Measurements on Co3Ta (Pm-3m) find a density of 12.25 g/cm³ (α, Cu3Au type, X-ray density, metastable phase, X-ray diffraction).
Task: estimate the DFT (r2SCAN) result for γ′-Co₃Ta.
Answer: density 12.54 g/cm³ and states at Fermi level 0.67 per eV per atom